Calculated properties

crystal	space group	case	functional	BEEF-vdW error estimate for E_ads(H) [eV]
HfNi2Si3	#139	(001) facet, slab: large	the study of adsorption in BEEF-vdW (on RPBE's structures)	0.08